DFT results

Within r²SCAN + SOC, electrons in BaB6 (space group Pm-3m) (remark: The undoped crystal's own electrons and holes change the coefficient by 10 μV/K or more up to 10¹⁹ per cm³ at 300 K, up to 10²⁰ at 600 K and up to 10²⁰ at 900 K, and the second set's often at heavier doping and lower temperature too. Those values hang on the gap, and on giving electrons and holes the same relaxation time. r2SCAN usually makes a gap too narrow. HSE06 gives these bands a gap of 0.40 eV) is found to have a Seebeck coefficient at 900 K and a carrier concentration of 1e+18 cm⁻³ of -12 μV K⁻¹, a Seebeck coefficient at 900 K and a carrier concentration of 1e+19 cm⁻³ of -22 μV K⁻¹ and a Seebeck coefficient at 900 K and a carrier concentration of 1e+20 cm⁻³ of -94 μV K⁻¹. Within r²SCAN + SOC, holes in marcasite-type ruthenium diarsenide (remark: The undoped crystal's own electrons and holes change the coefficient by 10 μV/K or more up to 10¹⁸ per cm³ at 600 K and up to 10²⁰ at 900 K, and the second set's often at heavier doping and lower temperature too. Those values hang on the gap, and on giving electrons and holes the same relaxation time. r2SCAN usually makes a gap too narrow. HSE06 gives these bands a gap of 0.97 eV) is found to have a Seebeck coefficient at 900 K and a carrier concentration of 1e+18 cm⁻³ of 46 μV K⁻¹, a Seebeck coefficient at 900 K and a carrier concentration of 1e+19 cm⁻³ of 246 μV K⁻¹, a Seebeck coefficient at 900 K and a carrier concentration of 1e+20 cm⁻³ of 390 μV K⁻¹ and a Seebeck coefficient at 900 K and a carrier concentration of 1e+21 cm⁻³ of 217 μV K⁻¹.